With HSE, we obtain for α-PbF$_{2}$ (carriers: both) a HSE06 electron effective mass along the lightest direction of 1.01 m0, a largest principal electron effective mass (HSE06) of 1.04 m0, a m*$_{DOS}$,e (HSE06) of 0.99 m0, an assured HSE06 electron DOS effective mass of 0.98 m0, a HSE06 Fermi surface complexity factor for electrons of 0.9 and an assured Fermi surface complexity factor for electrons from HSE06 of 0.9.
Calculations on BeGeN2 in Pna21 (carriers: electrons) with HSE yield a HSE06 electron effective mass along the lightest direction of 0.33 m0, a largest principal electron effective mass (HSE06) of 0.42 m0, an assured HSE06 electron DOS effective mass of 0.37 m0, a HSE06 Fermi surface complexity factor for electrons of 1, an assured Fermi surface complexity factor for electrons from HSE06 of 1 and a minimum same-k energy spacing from the lowest conduction band to the next near the conduction band minimum in HSE06 of 1.28 eV.